crystal; symmetry; case; method; result
InS (indium monosulfide); Pnnm, #58; (010) face, S termination above In; DFT (r2SCAN); outer atoms move out from slab middle (S) 0.51 Å
xenotime yttrium phosphate(100) surface; I4₁/amd, #141; O termination above YPO₂; DFT (r2SCAN); outer atoms move out from slab middle (O) -0.02 Å
Ba₂Cu₂IrO₆(10-11) surface; R-3m, #166; Cu termination above BaO₃; DFT (r2SCAN); outer atoms move out from slab middle (Cu) -0.60 Å
Ag₂CdGeTe₂Se₂(001) surface; C2, #5; a half-occupied layer of Cd termination above Te; r²SCAN+rVV10; outer atoms move out from slab middle (Cd) -1.68 Å
BaLaCuTe₃(101) surface; Pnma, #62; Cu termination above Te and Te; r²SCAN+rVV10; outer atoms move out from slab middle (Cu) -0.65 Å
ZrMn₆Sn₆(0001) surface; P6/mmm, #191; a half-occupied layer of Sn termination above Sn; DFT (r2SCAN); outer atoms move out from slab middle (Sn) 0.04 Å
LaNiRuB2; I-4m2; (001) surface, ending in half a plane of La over B; DFT (r2SCAN); outer atoms move out from slab middle (La) -0.35 Å
Sr2CuF6; Cmce; (110) surface, ending in half a plane of F over Sr; DFT (r2SCAN); outer atoms move out from slab middle (F) -0.15 Å
CuMg₂GaS₄(001) surface; I-42m, #121; a half-occupied layer of Mg termination above 2 S; DFT (r2SCAN); outer atoms move out from slab middle (Mg) -1.96 Å
Nb₂RhPt(001) surface; I4/mmm, #139; a half-occupied layer of RhPt termination above 2 Nb; DFT (r2SCAN); "outer atoms move out from slab middle (Rh) -0.21 Å; outer atoms move out from slab middle (Pt) -0.17 Å"
alpha-Sr₂VO₄(110) surface; -; a half-occupied layer of O termination above Sr₂VO₂; DFT (r2SCAN); outer atoms move out from slab middle (O) -0.20 Å
orthorhombic Ni₄Nb₂O₉(100) surface; Pbcn, #60; Ni₂O₂ termination above O; r²SCAN+U; outer atoms move out from slab middle (Ni) -0.20 Å
In₃BiTe(10-1) surface; P2₁/m, #11; In termination above Te; r²SCAN+rVV10; outer atoms move out from slab middle (In) -2.18 Å
CdI2-type magnesium iodide(0001) surface; P-3m1, #164; I termination above Mg; r²SCAN+rVV10; outer atoms move out from slab middle (I) 0.00 Å
MgB₄ (magnesium tetraboride); Pnma, #62; (101) face, 2 B termination above B; DFT (r2SCAN); outer atoms move out from slab middle (B) -0.06 Å
NaNbS2; P63/mmc; (10-14) surface, ending in S over S and Na2Nb2; DFT (r2SCAN); outer atoms move out from slab middle (S) 0.11 Å
La6P2Se3S; C2/m; (11-2) surface, ending in La6P2Se3S over La6P2Se3S; r²SCAN+rVV10; "outer atoms move out from slab middle (La) -0.15 Å; outer atoms move out from slab middle (P) 0.01 Å; outer atoms move out from slab middle (Se) 0.12 Å; outer atoms move out from slab middle (S) 0.00 Å"
Bi5Ti2O12; C2/m; (11-1) surface, ending in Bi over 3 O; DFT (r2SCAN); outer atoms move out from slab middle (Bi) -0.12 Å
K₂AuSb(110) surface; Cmcm, #63; a half-occupied layer of K termination above Sb; r²SCAN+rVV10; outer atoms move out from slab middle (K) -0.46 Å
Wadsley–Roth Nb₁₂WO₃₃(001) surface; -; a half-occupied layer of O termination above O and Nb; DFT (r2SCAN); outer atoms move out from slab middle (O) 0.20 Å
Ag2MgGeS4; Pmn21; (120) surface, ending in AgS over Mg, S and S; DFT (r2SCAN); "outer atoms move out from slab middle (S) 0.08 Å; outer atoms move out from slab middle (Ag) -0.42 Å"
Na₄P₄O₈N₄H₄·2H₂O(100) surface; C2/c, #15; a half-occupied layer of Na₂H₂ termination above O; DFT (r2SCAN); "outer atoms move out from slab middle (H) -0.18 Å; outer atoms move out from slab middle (Na) -0.44 Å"
BaPt₄As₆(110) surface; C2/c, #15; a half-occupied layer of Pt termination above Pt; DFT (r2SCAN); outer atoms move out from slab middle (Pt) -0.39 Å
KAuS₅(100) surface; Ibam, #72; 4 S termination above S; DFT (r2SCAN); outer atoms move out from slab middle (S) 0.03 Å
α-magnesium sesquicarbide(001) surface; -; Mg₂C₃ termination above Mg₂C₃; DFT (r2SCAN); "outer atoms move out from slab middle (Mg) -0.16 Å; outer atoms move out from slab middle (C) -0.03 Å"
CeGa₂(10-10) surface; P6/mmm, #191; Ga termination above Ce; DFT (r2SCAN); outer atoms move out from slab middle (Ga) 0.09 Å
PrRhSi₂(110) surface; Cmcm, #63; Pr termination above Si; DFT (r2SCAN); outer atoms move out from slab middle (Pr) -0.20 Å
YbNi₂Ge₂(101) surface; I4/mmm, #139; a half-occupied layer of Yb termination above Ni; DFT (r2SCAN); outer atoms move out from slab middle (Yb) -0.29 Å
SrAu2ZnSn; I-4m2; (112) surface, ending in Au over SrZnSn; DFT (r2SCAN); outer atoms move out from slab middle (Au) -0.40 Å
CaAg2IrF8; P2/m; (10-1) surface, ending in 2 F over F; DFT (r2SCAN); outer atoms move out from slab middle (F) 0.09 Å
La3PdAl3Ge2; P-62m; (10-10) surface, ending in La over Ge; DFT (r2SCAN); outer atoms move out from slab middle (La) -0.03 Å
LaP₅ (lanthanum pentaphosphide); P2₁/m, #11; (011) face, P termination above P, P and P; DFT (r2SCAN); outer atoms move out from slab middle (P) -0.02 Å